Simulation summary

Q: What does time-dependent r2SCAN give for Cu2FeSiSe4 [Pmn21]?
A: The TDDFT principal electron energy-loss peak position is 18.0 eV.